Simulation summary

Formula & Space group & Functional & Result \\
\hline
monoclinic Ba5IrIn & C2/c, #15 & DFT-r2SCAN & E_above_hull 51 meV per atom; cohesive energy 3.09 eV per atom; N(E_F) 0.74 per eV per atom; Sommerfeld constant without mass enhancement 12.18 mJ/(mol K²); theoretical density 4.86 g/cm^3; formation enthalpy with spin-orbit coupling -0.252 eV per atom \\
monoclinic Cs4AgAuF & P21/m, #11 & DFT-r2SCAN & E_above_hull 88 meV per atom; cohesive energy 2.25 eV per atom; N(E_F) 0.68 per eV per atom; Sommerfeld constant without mass enhancement 11.13 mJ/(mol K²); theoretical density 4.10 g/cm^3; formation enthalpy with spin-orbit coupling -0.821 eV per atom \\
trigonal CaZn2N2 & P-3m1, #164 & r2SCAN, harmonic & first phonon band gap edge ratio from r2SCAN (upper/lower, 1 when there is no gap) 1; phonon zero-point energy computed with the r2SCAN functional 53.9 meV per atom; r²SCAN-calculated S_vib at 298 K 112.0 J/(mol K) \\
WPd12Zn3 & P4/mmm & DFT-r2SCAN & E_above_hull 47 meV per atom; cohesive energy 4.12 eV per atom; N(E_F) 0.67 per eV per atom; Sommerfeld constant without mass enhancement 25.4 mJ/(mol K²); theoretical density 11.76 g/cm^3; formation enthalpy with spin-orbit coupling -0.265 eV per atom \\